Simulation summary

We ran vdW-DF-cx on ZrTa2Nb2N5 [R-3m, No. 166] and found that its volume of the conventional unit cell (hexagonal axes) is 327.2 Å³, its number of formula units Z is 3 and its volume per atom is 10.91 Å³.

We ran r2SCAN on LaPd2ZnAl [I-4m2, No. 119] and found that its volume of the conventional unit cell is 196.4 Å³, its number of formula units Z is 2 and its volume per atom is 19.64 Å³.

We ran HSE06 on yttrium scandate [R3c, No. 161] and found that its volume of the unit cell (hexagonal axes, 30 atoms) is 383.7 Å³.

When Co7Si4 [P-6m2] is calculated with PW91, the cell volume V is 125.9 Å³ and the number of formula units Z is 1.

When TlIO3 [R3m] is calculated with r2SCAN, the cell volume V (hexagonal axes) is 278.4 Å³ and the number of formula units Z is 3.

We ran r2SCAN on Rh2AgAuP4O16 [C2/m, No. 12] and found that its cell volume V is 572.4 Å³, its number of formula units Z is 2 and its volume per atom is 11.93 Å³.

We ran r²SCAN+rVV10 on MgIn2Te4 [I-4] and found that its volume of the conventional unit cell is 492.5 Å³, its number of formula units Z is 2 and its volume per atom is 35.18 Å³.

When TiW2NbC2 [Pm] is calculated with r²SCAN+rVV10, the volume of the unit cell is 76.71 Å³ and the number of atoms in the cell is 6.

When Ga5Sb4Bi [I-4m2, No. 119] is calculated with PBE, the unit-cell volume (Z = 2) is 613.4 Å³.

When Ba2UO5 [Pnma, No. 62] is calculated with r2SCAN, the unit cell volume (Z = 4) is 561.9 Å³ and the volume per atom is 17.56 Å³.

When rhodium [P63/mmc, No. 194] is calculated with LDA, the unit cell volume (4 atoms) is 53.23 Å³.

We ran r2SCAN on AgNi7 [P4/mmm, No. 123] and found that its unit cell volume is 90.98 Å³ and its number of formula units Z is 1.

When HgCd3S3Te [P3m1, No. 156] is calculated with PBEsol, the unit-cell volume is 217.3 Å³, the number of formula units Z is 1 and the volume per atom is 27.16 Å³.

When Sc2PbSnO6 [Pmm2, No. 25] is calculated with PBEsol, the unit cell volume is 157.5 Å³ and the number of formula units Z is 1.

When Hf3Ni3As4 [I-43d, No. 220] is calculated with r²SCAN+rVV10, the cell volume is 626.4 Å³ and the number of formula units Z is 4.

When Ti2W2CN [Imm2, No. 44] is calculated with PBEsol, the unit cell volume (12 atoms) is 145.2 Å³ and the volume per atom is 12.10 Å³.